{"formula": "As2Te2Se", "sg": "P21", "xc": "r2SCAN+rVV10", "exfoliation energy [meV/Å²]": 20.7}
{"formula": "MgGeF4", "sg": "C2", "xc": "r2SCAN+rVV10", "exfoliation energy [meV/Å²]": 20.3, "exfoliation energy [meV/atom]": 44, "layer ionisation energy [eV]": 7.35, "layer electron affinity [eV]": 1.42, "layer thickness between outermost nuclei [Å]": 4.81}
{"formula": "VSeS", "sg": "P3m1", "xc": "r2SCAN+rVV10", "exfoliation energy [meV/Å²]": 23.4, "exfoliation energy [meV/atom]": 75, "layer states at Fermi level [per eV per atom]": 0.24, "layer band overlap [eV]": 0.33, "layer step in vacuum level [eV]": 0.36}
{"formula": "BaSrAu", "sg": "C2/m", "xc": "r2SCAN+rVV10", "exfoliation energy [meV/Å²]": 31.1, "exfoliation energy [meV/atom]": 190, "layer states at Fermi level [per eV per atom]": 0.56, "layer work function [eV]": 2.82, "layer thickness between outermost nuclei [Å]": 3.52}
{"formula": "C8H7Co2O6P", "sg": "Cc", "xc": "r2SCAN+rVV10", "exfoliation energy [meV/Å²]": 13.3, "exfoliation energy [meV/atom]": 11, "layer ionisation energy [eV]": 4.43, "layer electron affinity [eV]": 3.01}
{"formula": "molybdenum difluoride dioxide (MoO2F2)", "sg": "Pmc21", "xc": "r2SCAN+rVV10", "remark": "The exfoliation energy lies outside the usual range, so it may be wrong", "exfoliation energy [meV/Å²]": 3.3, "exfoliation energy [meV/atom]": 10, "layer ionisation energy [eV]": 9.30, "layer electron affinity [eV]": 6.26}
{"formula": "zirconium trisulfide (ZrS3)", "sg": "P21/m", "xc": "r2SCAN+D4", "exfoliation energy [meV/Å²]": 16.1}
{"formula": "HgPuO2(TeO3)2", "sg": "C2/m", "xc": "r2SCAN+rVV10", "exfoliation energy [meV/Å²]": 40.4, "exfoliation energy [meV/atom]": 108, "layer ionisation energy [eV]": 5.58}